At the Boltzmann equation in the hybrid HSE06, with Pt's mass set to 72.6 level, pyrochlore Nd<sub>2</sub>Pt<sub>2</sub>O<sub>7</sub> (temperature: 300, mass of: Pt, mass: 72.6) shows a mean lattice thermal conductivity at 300 K by the Boltzmann equation in HSE06, with one element's mass changed of 11.55 W/(m K), a lattice thermal conductivity in its best direction at 300 K by the Boltzmann equation in HSE06, with one element's mass changed of 11.55 W/(m K), a lattice thermal conductivity in its worst direction at 300 K by the Boltzmann equation in HSE06, with one element's mass changed of 11.55 W/(m K), a ratio of the best direction's lattice thermal conductivity to the worst's at 300 K by the Boltzmann equation in HSE06, with one element's mass changed of 1.00, a mean lattice thermal conductivity with one isotope of each element at 300 K by the Boltzmann equation in HSE06, with one element's mass changed of 11.71 W/(m K) and a mean width of the phonons, as a share of their frequency, at 300 K by the Boltzmann equation in HSE06, with one element's mass changed of 1.47 %.
According to Boltzmann equation in the hybrid HSE06, with Cd's mass set to 200.6, CdBeS2 (I-42d) (temperature: 300, mass of: Cd, mass: 200.6) has a mean lattice thermal conductivity at 300 K by the Boltzmann equation in HSE06, with one element's mass changed of 7.85 W/(m K), a lattice thermal conductivity in its best direction at 300 K by the Boltzmann equation in HSE06, with one element's mass changed of 8.66 W/(m K), a lattice thermal conductivity in its worst direction at 300 K by the Boltzmann equation in HSE06, with one element's mass changed of 6.23 W/(m K), a ratio of the best direction's lattice thermal conductivity to the worst's at 300 K by the Boltzmann equation in HSE06, with one element's mass changed of 1.39, a mean lattice thermal conductivity with one isotope of each element at 300 K by the Boltzmann equation in HSE06, with one element's mass changed of 8.14 W/(m K) and a mean width of the phonons, as a share of their frequency, at 300 K by the Boltzmann equation in HSE06, with one element's mass changed of 1.34 %.